{"compound": "Ni2TiGa", "space_group": "P63/mmc", "method": "r2SCAN", "electric field gradient Vzz at Ni [×10²¹ V/m²]": -2.82, "electric field gradient asymmetry η at the nickel nucleus": 0.00, "Ni NQCC (absolute value) [MHz]": 11.0, "highest ν_NQR(Ni) [MHz]": 5.52, "electric field gradient Vzz at Ti [×10²¹ V/m²]": 8.47, "electric field gradient asymmetry η at the titanium nucleus": 0.00}
{"compound": "Sc6GeTe3S2", "space_group": "C2/m", "method": "r2SCAN", "electric field gradient Vzz at Ge [×10²¹ V/m²]": 0.95, "electric field gradient asymmetry η at the germanium nucleus": 0.03, "Ge NQCC (absolute value) [MHz]": 4.51, "highest ν_NQR(Ge) [MHz]": 0.751, "electric field gradient Vzz at S [×10²¹ V/m²]": -0.67, "electric field gradient asymmetry η at the sulfur nucleus": 0.12}
{"compound": "CsU2P3O12", "space_group": "P21/c", "method": "r2SCAN+U", "electric field gradient Vzz at Cs [×10²¹ V/m²]": 3.36, "electric field gradient asymmetry η at the cesium nucleus": 0.63, "Cs NQCC (absolute value) [MHz]": 0.279, "highest ν_NQR(Cs) [MHz]": 0.057}
{"compound": "Ag4Au4Ga intermetallic", "space_group": "I4/mmm", "method": "r2SCAN", "electric field gradient Vzz at Ag [×10²¹ V/m²]": -2.52, "electric field gradient asymmetry η at the silver nucleus": 0.85, "electric field gradient Vzz at Ga [×10²¹ V/m²]": 1.60, "electric field gradient asymmetry η at the gallium nucleus": 0.00, "Ga NQCC (absolute value) [MHz]": 6.63, "highest ν_NQR(Ga) [MHz]": 3.32}
{"compound": "MoRh2Zn intermetallic", "space_group": "P4/mmm", "method": "r2SCAN", "electric field gradient Vzz at Mo [×10²¹ V/m²]": 1.43, "electric field gradient asymmetry η at the molybdenum nucleus": 0.00, "Mo NQCC (absolute value) [MHz]": 0.762, "highest ν_NQR(Mo) [MHz]": 0.229, "electric field gradient Vzz at Rh [×10²¹ V/m²]": 4.29, "electric field gradient asymmetry η at the rhodium nucleus": 0.00}
{"compound": "CuSeF", "space_group": "C2/m", "method": "r2SCAN+rVV10", "electric field gradient Vzz at Cu [×10²¹ V/m²]": -2.83, "electric field gradient asymmetry η at the copper nucleus": 0.53, "Cu NQCC (absolute value) [MHz]": 15.1, "highest ν_NQR(Cu) [MHz]": 7.88, "electric field gradient Vzz at Se [×10²¹ V/m²]": 33.1, "electric field gradient asymmetry η at the selenium nucleus": 0.74}
{"compound": "Pt8Al intermetallic", "space_group": "I4/mmm", "method": "r2SCAN", "electric field gradient Vzz at Al [×10²¹ V/m²]": 0.01}
{"compound": "nickel manganese oxide (NiMn2O4)", "space_group": "Fdd2", "method": "r2SCAN+U", "electric field gradient Vzz at Ni [×10²¹ V/m²]": 6.06, "electric field gradient asymmetry η at the nickel nucleus": 0.99, "Ni NQCC (absolute value) [MHz]": 23.7, "highest ν_NQR(Ni) [MHz]": 13.7, "electric field gradient Vzz at Mn [×10²¹ V/m²]": 1.20, "electric field gradient asymmetry η at the manganese nucleus": 0.95}
{"compound": "calcium iron phosphide (CaFe5P3)", "space_group": "Cmcm", "method": "r2SCAN", "electric field gradient Vzz at Ca [×10²¹ V/m²]": 0.76, "electric field gradient asymmetry η at the calcium nucleus": 0.89, "Ca NQCC (absolute value) [MHz]": 0.755, "highest ν_NQR(Ca) [MHz]": 0.148}
{"compound": "Ca(AsF6)2", "space_group": "P-4m2", "method": "r2SCAN+rVV10", "electric field gradient Vzz at Ca [×10²¹ V/m²]": -0.69, "electric field gradient asymmetry η at the calcium nucleus": 0.00, "Ca NQCC (absolute value) [MHz]": 0.685, "highest ν_NQR(Ca) [MHz]": 0.147, "electric field gradient Vzz at As [×10²¹ V/m²]": 1.93, "electric field gradient asymmetry η at the arsenic nucleus": 0.60}
{"compound": "actinium silver oxide (Ac2AgO4)", "space_group": "I4/mmm", "method": "r2SCAN", "electric field gradient Vzz at Ag [×10²¹ V/m²]": 10.8, "electric field gradient asymmetry η at the silver nucleus": 0.00, "electric field gradient Vzz at Ac [×10²¹ V/m²]": 4.78, "electric field gradient asymmetry η at the actinium nucleus": 0.00}
{"compound": "yttrium vanadium boride (YV2B6)", "space_group": "P6/mmm", "method": "r2SCAN", "electric field gradient Vzz at Y [×10²¹ V/m²]": -0.37, "electric field gradient asymmetry η at the yttrium nucleus": 0.00, "electric field gradient Vzz at V [×10²¹ V/m²]": 1.59, "electric field gradient asymmetry η at the vanadium nucleus": 0.00, "V NQCC (absolute value) [MHz]": 2.00, "highest ν_NQR(V) [MHz]": 0.428}
{"compound": "RaSbO2Cl", "space_group": "Cmcm", "method": "r2SCAN", "electric field gradient Vzz at Ra [×10²¹ V/m²]": -2.70, "electric field gradient asymmetry η at the radium nucleus": 0.64, "electric field gradient Vzz at Sb [×10²¹ V/m²]": -29.8, "electric field gradient asymmetry η at the antimony nucleus": 0.29, "Sb NQCC (absolute value) [MHz]": 392, "highest ν_NQR(Sb) [MHz]": 116}
{"compound": "Hg3Te2S", "space_group": "Cmc21", "method": "r2SCAN+rVV10", "electric field gradient Vzz at Te [×10²¹ V/m²]": -1.61, "electric field gradient asymmetry η at the tellurium nucleus": 0.59, "electric field gradient Vzz at S [×10²¹ V/m²]": 1.65, "electric field gradient asymmetry η at the sulfur nucleus": 0.73, "S NQCC (absolute value) [MHz]": 2.77, "highest ν_NQR(S) [MHz]": 1.50}
{"compound": "ZnGa3 intermetallic", "space_group": "Pm-3m", "method": "r2SCAN", "electric field gradient Vzz at Zn [×10²¹ V/m²]": 0.00, "electric field gradient Vzz at Ga [×10²¹ V/m²]": 0.26, "electric field gradient asymmetry η at the gallium nucleus": 0.00, "Ga NQCC (absolute value) [MHz]": 1.08, "highest ν_NQR(Ga) [MHz]": 0.540}
{"compound": "sodium uranium molybdenum oxide (Na6U2Mo4O21)", "space_group": "P-1", "method": "r2SCAN", "electric field gradient Vzz at U [×10²¹ V/m²]": 81.0, "electric field gradient asymmetry η at the uranium nucleus": 0.75}
{"compound": "Al2ZnTe2Se2", "space_group": "C2", "method": "r2SCAN+rVV10", "electric field gradient Vzz at Se [×10²¹ V/m²]": -16.5, "electric field gradient asymmetry η at the selenium nucleus": 0.25}
{"compound": "molybdenum iron silicide (Mo2Fe3Si)", "space_group": "P63/mmc", "method": "r2SCAN", "electric field gradient Vzz at Si [×10²¹ V/m²]": -2.33, "electric field gradient asymmetry η at the silicon nucleus": 0.00}
{"compound": "FePt3", "space_group": "I4/mmm", "method": "r2SCAN", "electric field gradient Vzz at Fe [×10²¹ V/m²]": -1.64, "electric field gradient asymmetry η at the iron nucleus": 0.00}
{"compound": "Fe2RuIr9 intermetallic", "space_group": "P4/mmm", "method": "r2SCAN", "electric field gradient Vzz at Fe [×10²¹ V/m²]": -0.54, "electric field gradient asymmetry η at the iron nucleus": 0.60, "electric field gradient Vzz at Ru [×10²¹ V/m²]": -0.84, "electric field gradient asymmetry η at the ruthenium nucleus": 0.47, "Ru NQCC (absolute value) [MHz]": 9.33, "highest ν_NQR(Ru) [MHz]": 2.69}
{"compound": "Ca4Pd2Ga3 intermetallic", "space_group": "C2/m", "method": "r2SCAN", "electric field gradient Vzz at Pd [×10²¹ V/m²]": 6.47, "electric field gradient asymmetry η at the palladium nucleus": 0.56, "Pd NQCC (absolute value) [MHz]": 103, "highest ν_NQR(Pd) [MHz]": 29.4}
{"compound": "SrNi2Fe(PO4)3", "space_group": "Imma", "method": "r2SCAN+U", "electric field gradient Vzz at Sr [×10²¹ V/m²]": 5.79, "electric field gradient asymmetry η at the strontium nucleus": 0.73, "Sr NQCC (absolute value) [MHz]": 42.7, "highest ν_NQR(Sr) [MHz]": 6.80, "electric field gradient Vzz at Ni [×10²¹ V/m²]": 0.50, "electric field gradient asymmetry η at the nickel nucleus": 0.09}
{"compound": "YScCo2Ga", "space_group": "Imm2", "method": "r2SCAN", "electric field gradient Vzz at Co [×10²¹ V/m²]": 1.32, "electric field gradient asymmetry η at the cobalt nucleus": 0.88, "Co NQCC (absolute value) [MHz]": 13.4, "highest ν_NQR(Co) [MHz]": 2.63, "electric field gradient Vzz at Ga [×10²¹ V/m²]": 9.09, "electric field gradient asymmetry η at the gallium nucleus": 0.81}
{"compound": "SrPdAg3 intermetallic", "space_group": "P21/m", "method": "r2SCAN", "electric field gradient Vzz at Sr [×10²¹ V/m²]": -4.66, "electric field gradient asymmetry η at the strontium nucleus": 0.91, "Sr NQCC (absolute value) [MHz]": 34.3, "highest ν_NQR(Sr) [MHz]": 5.32, "electric field gradient Vzz at Pd [×10²¹ V/m²]": 8.51, "electric field gradient asymmetry η at the palladium nucleus": 0.65}
{"compound": "lanthanum thallium germanide (La2TlGe2)", "space_group": "P4/mbm", "method": "r2SCAN", "electric field gradient Vzz at La [×10²¹ V/m²]": 11.3, "electric field gradient asymmetry η at the lanthanum nucleus": 0.38, "La NQCC (absolute value) [MHz]": 56.4, "highest ν_NQR(La) [MHz]": 11.9, "electric field gradient Vzz at Tl [×10²¹ V/m²]": -21.0, "electric field gradient asymmetry η at the thallium nucleus": 0.00}
{"compound": "Ca3Au5", "space_group": "P-62m", "method": "r2SCAN", "electric field gradient Vzz at Ca [×10²¹ V/m²]": 1.64, "electric field gradient asymmetry η at the calcium nucleus": 0.85, "Ca NQCC (absolute value) [MHz]": 1.62, "highest ν_NQR(Ca) [MHz]": 0.320}
{"compound": "C6H6ClN5", "space_group": "P21", "method": "r2SCAN+rVV10", "electric field gradient Vzz at Cl [×10²¹ V/m²]": -3.70, "electric field gradient asymmetry η at the chlorine nucleus": 0.50, "Cl NQCC (absolute value) [MHz]": 7.31, "highest ν_NQR(Cl) [MHz]": 3.80}
{"compound": "Ba4In6Bi7 intermetallic", "space_group": "Im-3m", "method": "r2SCAN+rVV10", "electric field gradient Vzz at Ba [×10²¹ V/m²]": 7.59, "electric field gradient asymmetry η at the barium nucleus": 0.00, "Ba NQCC (absolute value) [MHz]": 43.3, "highest ν_NQR(Ba) [MHz]": 21.7}
{"compound": "Ag2HgCl2F2", "space_group": "C2/m", "method": "r2SCAN", "electric field gradient Vzz at Ag [×10²¹ V/m²]": 2.22, "electric field gradient asymmetry η at the silver nucleus": 0.36, "electric field gradient Vzz at Cl [×10²¹ V/m²]": -7.68, "electric field gradient asymmetry η at the chlorine nucleus": 0.10, "Cl NQCC (absolute value) [MHz]": 15.2, "highest ν_NQR(Cl) [MHz]": 7.60}
{"compound": "rubidium silver plutonium telluride (Rb2Ag2PuTe4)", "space_group": "C2/m", "method": "r2SCAN+rVV10", "electric field gradient Vzz at Rb [×10²¹ V/m²]": -1.40, "electric field gradient asymmetry η at the rubidium nucleus": 0.03, "Rb NQCC (absolute value) [MHz]": 4.53, "highest ν_NQR(Rb) [MHz]": 2.26, "electric field gradient Vzz at Ag [×10²¹ V/m²]": -0.47, "electric field gradient asymmetry η at the silver nucleus": 0.97}
{"compound": "PaBaPN4", "space_group": "P21/m", "method": "r2SCAN", "electric field gradient Vzz at P [×10²¹ V/m²]": -1.41, "electric field gradient asymmetry η at the phosphorus nucleus": 0.53}
{"compound": "lanthanum copper tungsten oxide (LaCuW2O8)", "space_group": "P-1", "method": "r2SCAN", "electric field gradient Vzz at La [×10²¹ V/m²]": -6.67, "electric field gradient asymmetry η at the lanthanum nucleus": 0.91, "La NQCC (absolute value) [MHz]": 33.2, "highest ν_NQR(La) [MHz]": 6.48, "electric field gradient Vzz at Cu [×10²¹ V/m²]": 10.4, "electric field gradient asymmetry η at the copper nucleus": 0.58}